Computed values

Within r2SCAN+rVV10, CH4O7P2Pu in P-1 is found to have a volume of the unit cell of 640.8 Å³, a number of atoms in the cell of 60 and a volume per atom of 10.68 Å³. NiSi in P63/mmc was studied in PBE, where its volume of the unit cell equals 51.41 Å³, its number of formula units Z equals 2 and its volume per atom equals 12.85 Å³. Mo2RhCo in I4/mmm was studied in N12, where its volume of the unit cell (Z = 2) equals 108.3 Å³ and its volume per atom equals 13.54 Å³. Within PET-MAD-S 1.6 (machine-learned potential), In3Al2GaN3As3 in Cm is found to have a volume of the unit cell of 452.5 Å³ and a number of formula units Z of 2.